## orthorhombic Al<sub>2</sub>MgSr<sub>2</sub> (Immm)
r2SCAN results
energy above hull: 78 meV/atom
cohesive energy: 2.65 eV/atom
states at Fermi level: 0.56 per eV per atom
unenhanced Sommerfeld coefficient: 6.55 mJ/(mol K²)
density: 2.78 g/cm³

## tetragonal NiThAs (I4<sub>1</sub>md)
r2SCAN results
energy above hull: 0.0 meV/atom
cohesive energy: 5.62 eV/atom
states at Fermi level: 0.67 per eV per atom
unenhanced Sommerfeld coefficient: 4.74 mJ/(mol K²)
density: 10.29 g/cm³
formation energy with spin-orbit coupling: -1.138 eV/atom

## hexagonal Mn<sub>2</sub>Zr (P6<sub>3</sub>/mmc)
r2SCAN results
energy above hull: 0.0 meV/atom
cohesive energy: 4.22 eV/atom
states at Fermi level: 0.49 per eV per atom
unenhanced Sommerfeld coefficient: 3.48 mJ/(mol K²)
density: 6.70 g/cm³

## orthorhombic Cu<sub>11</sub>Y<sub>3</sub> (Immm)
r2SCAN results
energy above hull: 28 meV/atom
cohesive energy: 4.12 eV/atom
states at Fermi level: 0.49 per eV per atom
unenhanced Sommerfeld coefficient: 16.2 mJ/(mol K²)
density: 7.41 g/cm³

## cubic BiAu<sub>4</sub>Ag (F-43m)
r2SCAN results
energy above hull: 109 meV/atom
cohesive energy: 3.08 eV/atom
states at Fermi level: 0.29 per eV per atom
unenhanced Sommerfeld coefficient: 4.08 mJ/(mol K²)
density: 15.12 g/cm³
formation energy with spin-orbit coupling: 0.078 eV/atom

## LaY4Ag (P4/mmm)
r2SCAN results
energy above hull: 33 meV/atom
cohesive energy: 3.96 eV/atom
states at Fermi level: 0.84 per eV per atom
unenhanced Sommerfeld coefficient: 11.88 mJ/(mol K²)
density: 5.43 g/cm³

## tetragonal FeSc<sub>2</sub>GeC (P4/mmm)
r2SCAN results
energy above hull: 28 meV/atom
cohesive energy: 5.44 eV/atom
states at Fermi level: 0.30 per eV per atom
unenhanced Sommerfeld coefficient: 3.50 mJ/(mol K²)
density: 4.95 g/cm³

## Cu3GeBr2F6 (C2/m)
r2SCAN+U results
energy above hull: 85 meV/atom
states at Fermi level: 0.19 per eV per atom
unenhanced Sommerfeld coefficient: 5.3 mJ/(mol K²)
density: 4.91 g/cm³

## orthorhombic Ru<sub>3</sub>VY<sub>2</sub> (Cmmm)
r2SCAN results
energy above hull: 103 meV/atom
cohesive energy: 5.54 eV/atom
states at Fermi level: 0.32 per eV per atom
unenhanced Sommerfeld coefficient: 4.56 mJ/(mol K²)
density: 8.45 g/cm³

## tetragonal Pt<sub>3</sub>Rh<sub>12</sub>Co (P4/mmm)
r2SCAN results
energy above hull: 26 meV/atom
cohesive energy: 5.45 eV/atom
states at Fermi level: 1.32 per eV per atom
unenhanced Sommerfeld coefficient: 49.6 mJ/(mol K²)
density: 14.02 g/cm³
formation energy with spin-orbit coupling: -0.013 eV/atom

## monoclinic V<sub>2</sub>MnLi<sub>3</sub>S<sub>6</sub> (C2/m)
r2SCAN results
energy above hull: 12 meV/atom
cohesive energy: 4.21 eV/atom
states at Fermi level: 0.14 per eV per atom
unenhanced Sommerfeld coefficient: 4.1 mJ/(mol K²)
density: 3.18 g/cm³

## tetragonal Al<sub>7</sub>La<sub>12</sub>Si (I4/mcm)
r2SCAN results
energy above hull: 34 meV/atom
cohesive energy: 4.24 eV/atom
states at Fermi level: 0.81 per eV per atom
unenhanced Sommerfeld coefficient: 38.2 mJ/(mol K²)
density: 5.13 g/cm³

## CaNiCuSi2 (I-4m2)
r2SCAN results
energy above hull: 19 meV/atom
cohesive energy: 4.52 eV/atom
states at Fermi level: 0.48 per eV per atom
unenhanced Sommerfeld coefficient: 5.70 mJ/(mol K²)
density: 4.66 g/cm³

## monoclinic Mn<sub>2</sub>Eu<sub>5</sub>O<sub>12</sub> (C2/m)
r2SCAN results
energy above hull: 0.0 meV/atom
cohesive energy: 5.48 eV/atom
states at Fermi level: 0.45 per eV per atom
unenhanced Sommerfeld coefficient: 19.9 mJ/(mol K²)
density: 7.05 g/cm³

## Zr3Co8Al (R3m)
r2SCAN results
energy above hull: 65 meV/atom
cohesive energy: 5.12 eV/atom
states at Fermi level: 0.93 per eV per atom
unenhanced Sommerfeld coefficient: 26.4 mJ/(mol K²)
density: 7.93 g/cm³

## TaNbC (P3m1)
r2SCAN results
energy above hull: 3 meV/atom
cohesive energy: 7.98 eV/atom
states at Fermi level: 0.23 per eV per atom
unenhanced Sommerfeld coefficient: 1.62 mJ/(mol K²)
density: 11.33 g/cm³
formation energy with spin-orbit coupling: -0.648 eV/atom

## monoclinic Sn<sub>3</sub>Ti<sub>13</sub> (Pm)
r2SCAN results
energy above hull: 28 meV/atom
cohesive energy: 4.65 eV/atom
states at Fermi level: 0.79 per eV per atom
unenhanced Sommerfeld coefficient: 29.9 mJ/(mol K²)
density: 5.67 g/cm³
formation energy with spin-orbit coupling: -0.230 eV/atom

## FePd12Bi3 (P4/mmm)
r2SCAN results
energy above hull: 16 meV/atom
cohesive energy: 4.00 eV/atom
states at Fermi level: 0.45 per eV per atom
unenhanced Sommerfeld coefficient: 17.0 mJ/(mol K²)
density: 12.31 g/cm³
formation energy with spin-orbit coupling: -0.163 eV/atom

## tetragonal Al<sub>3</sub>Co (P4<sub>2</sub>/mnm)
r2SCAN results
energy above hull: 34 meV/atom
cohesive energy: 4.21 eV/atom
states at Fermi level: 0.21 per eV per atom
unenhanced Sommerfeld coefficient: 1.92 mJ/(mol K²)
density: 3.88 g/cm³

## orthorhombic Ga<sub>2</sub>Mg (Cmmm)
r2SCAN results
energy above hull: 83 meV/atom
cohesive energy: 2.53 eV/atom
states at Fermi level: 0.33 per eV per atom
unenhanced Sommerfeld coefficient: 2.31 mJ/(mol K²)
density: 5.02 g/cm³

## Sc2TaC2 (C2/c)
r2SCAN results
energy above hull: 0.0 meV/atom
cohesive energy: 6.97 eV/atom
states at Fermi level: 0.32 per eV per atom
unenhanced Sommerfeld coefficient: 3.80 mJ/(mol K²)
density: 6.73 g/cm³
formation energy with spin-orbit coupling: -0.723 eV/atom

## Eu₃AsBr₃ (No. 221)
r2SCAN+rVV10 results
energy above hull: 4 meV/atom
cohesive energy: 4.14 eV/atom
states at Fermi level: 0.09 per eV per atom
unenhanced Sommerfeld coefficient: 1.47 mJ/(mol K²)
density: 5.70 g/cm³

## hexagonal SnCeLi (P6<sub>3</sub>mc)
r2SCAN results
energy above hull: 0.0 meV/atom
cohesive energy: 3.65 eV/atom
states at Fermi level: 0.11 per eV per atom
unenhanced Sommerfeld coefficient: 0.75 mJ/(mol K²)
density: 5.62 g/cm³

## La6Sb3TeSe2 (C2/m)
r2SCAN+rVV10 results
energy above hull: 17 meV/atom
cohesive energy: 5.31 eV/atom
states at Fermi level: 0.42 per eV per atom
unenhanced Sommerfeld coefficient: 12.0 mJ/(mol K²)
density: 6.34 g/cm³
formation energy with spin-orbit coupling: -1.835 eV/atom

## tetragonal FeZnBi<sub>2</sub>O<sub>6</sub> (P4mm)
r2SCAN+U results
energy above hull: 101 meV/atom
states at Fermi level: 0.06 per eV per atom
unenhanced Sommerfeld coefficient: 1.5 mJ/(mol K²)
density: 8.16 g/cm³
formation energy with spin-orbit coupling: -1.281 eV/atom

## monoclinic HfU<sub>2</sub>K<sub>2</sub>S<sub>6</sub> (C2/m)
r2SCAN+rVV10 results
energy above hull: 33 meV/atom
cohesive energy: 5.33 eV/atom
states at Fermi level: 0.08 per eV per atom
unenhanced Sommerfeld coefficient: 2.0 mJ/(mol K²)
density: 5.11 g/cm³
formation energy with spin-orbit coupling: -1.770 eV/atom

## hexagonal Ni<sub>3</sub>YSi<sub>2</sub> (P6<sub>3</sub>/mmc)
r2SCAN results
energy above hull: 34 meV/atom
cohesive energy: 5.31 eV/atom
states at Fermi level: 0.58 per eV per atom
unenhanced Sommerfeld coefficient: 8.16 mJ/(mol K²)
density: 6.26 g/cm³

## monoclinic V<sub>3</sub>PtO<sub>9</sub> (C2/c)
r2SCAN results
energy above hull: 55 meV/atom
cohesive energy: 5.54 eV/atom
states at Fermi level: 0.16 per eV per atom
unenhanced Sommerfeld coefficient: 4.9 mJ/(mol K²)
density: 4.17 g/cm³
formation energy with spin-orbit coupling: -2.067 eV/atom

## orthorhombic Ga<sub>4</sub>Zn<sub>4</sub>Sr<sub>3</sub> (Immm)
r2SCAN results
energy above hull: 29 meV/atom
cohesive energy: 2.47 eV/atom
states at Fermi level: 0.45 per eV per atom
unenhanced Sommerfeld coefficient: 11.8 mJ/(mol K²)
density: 5.31 g/cm³

## monoclinic BiSn<sub>2</sub>Pd<sub>8</sub> (C2/m)
r2SCAN results
energy above hull: 50 meV/atom
cohesive energy: 4.17 eV/atom
states at Fermi level: 0.41 per eV per atom
unenhanced Sommerfeld coefficient: 10.7 mJ/(mol K²)
density: 11.53 g/cm³
formation energy with spin-orbit coupling: -0.363 eV/atom

## NaWO3 (Pm-3m)
r2SCAN results
energy above hull: 4 meV/atom
cohesive energy: 5.80 eV/atom
states at Fermi level: 0.19 per eV per atom
unenhanced Sommerfeld coefficient: 2.25 mJ/(mol K²)
density: 7.27 g/cm³
formation energy with spin-orbit coupling: -2.283 eV/atom

## D019 GaMn<sub>3</sub> (P6<sub>3</sub>/mmc)
r2SCAN results
energy above hull: 19 meV/atom
cohesive energy: 3.28 eV/atom
states at Fermi level: 0.59 per eV per atom
unenhanced Sommerfeld coefficient: 5.56 mJ/(mol K²)
density: 6.70 g/cm³
experiment: GaMn3 (tetragonal DO22, I4/mmm): Sommerfeld coefficient = 19 mJ/(mol K²) (polycrystal, fit below 5 K, low-temperature specific heat); GaMn3 (tetragonal, I4/mmm): density = 7184 kg/m³ (300 K, from X-ray cell)